Crystal	Space group	Theory	Result
Ba4 Ca1 Te5	R-3m, No. 166	SevenNet-l3i5 (machine-learned potential)	unit cell volume (hexagonal axes) 1246 Å³; number of formula units Z 3
As4 Be1 Cd1 Si2	I-4, No. 82	DFT-PBEsol	unit cell volume (Z = 2) 339.4 Å³
zinc-blende CdS	F-43m	DFT-HSE06	volume of the unit cell 204.0 Å³; number of atoms in the cell 8; volume per atom 25.50 Å³
Ga8 P8 S1 Se31	P1, No. 1	optB86b-vdW	volume of the unit cell 1316 Å³; number of formula units Z 1